Br3KSn in R3c, No. 161; HSE06; heat of formation -1.3 eV/atom
Ba2S6Tl3U in C2/m, No. 12; r2SCAN+rVV10; heat of formation -1.5 eV/atom
Bi2NpO8Pd in C2/m, No. 12; r2SCAN; heat of formation -1.6 eV/atom
CuInO3Pb2S in P4/nmm, No. 129; r2SCAN; heat of formation -1.1 eV/atom
Ag4Ge2Sc3 in P-62m, No. 189; r2SCAN; heat of formation -0.5 eV/atom
CsSc12Te15 in P-62m, No. 189; r2SCAN+rVV10; heat of formation -1.4 eV/atom
BaNiO8Te2 in R-3, No. 148; MS0; heat of formation -1.4 eV/atom
GdHS in P-6m2, No. 187; r2SCAN; heat of formation -1.7 eV/atom
KNaSe in R-3m, No. 166; PBEsol; heat of formation -0.6 eV/atom
CuGaN2Ti4 in P-6m2, No. 187; PBEsol; heat of formation -1.2 eV/atom
S2SbSc4 in Cmcm, No. 63; mBEEF (remark: doubtful: it includes the strain energy of another functional's geometry); heat of formation -1.5 eV/atom
AlCoIrTi in P4222, No. 93; MACE-MPA-0 (machine-learned potential); heat of formation -0.7 eV/atom
Bi3Se8TiTl3 in R-3m, No. 166; r2SCAN+rVV10; heat of formation -0.6 eV/atom
S2Se2TiW in P-6m2, No. 187; SCAN (remark: doubtful: it includes the strain energy of another functional's geometry); heat of formation -0.9 eV/atom
wurtz-stannite CdGeLi2S4; SevenNet-l3i5 (machine-learned potential); heat of formation -0.9 eV/atom
Ca3P4Pd4 in Immm, No. 71; r2SCAN; heat of formation -1.0 eV/atom
Ta2VFe5B2 in P4/mbm; r2SCAN; heat of formation -0.3 eV/atom
Br5FHg3 in P-1, No. 2; r2SCAN+rVV10; heat of formation -0.7 eV/atom
Mg2S3Sr in P-3m1, No. 164; r2SCAN; heat of formation -1.9 eV/atom
BiCl5La2Na2 in I4/mmm, No. 139; r2SCAN-L (remark: doubtful: it includes the strain energy of another functional's geometry); heat of formation -1.9 eV/atom
N3NbYZr in P21/m, No. 11; r2SCAN; heat of formation -1.7 eV/atom
Cl2PdTe in P-1, No. 2; r2SCAN+rVV10; heat of formation -0.7 eV/atom
Cu2Gd2O2SeTe in P4mm, No. 99; r2SCAN; heat of formation -2.1 eV/atom
FeIr5 in Cm; r2SCAN; heat of formation 0.0 eV/atom
IrLaO6Rb3 in R-3c, No. 167; PBEsol; heat of formation -1.7 eV/atom
Br5CoCsCu in P-1, No. 2; r2SCAN+U+rVV10; heat of formation -0.9 eV/atom
NiRhScSn in F-43m, No. 216; r2SCAN; heat of formation -0.7 eV/atom
CsI6LaTl2 in R3, No. 146; optB88-vdW (remark: doubtful: it includes the strain energy of another functional's geometry); heat of formation -1.5 eV/atom
Zr6N5O in C2/m; MACE-MPA-0 (machine-learned potential); heat of formation -1.9 eV/atom
O12P4Sb in C2/c, No. 15; r2SCAN; heat of formation -2.0 eV/atom
Al4La2O15Sr6 in C2, No. 5; HSE06; heat of formation -3.1 eV/atom
Al2MnO4 spinel in Fd-3m, No. 227; vdW-DF2; heat of formation -2.9 eV/atom [experiment: formation enthalpy -501.4 kcal/mol (spinel, 298 K)]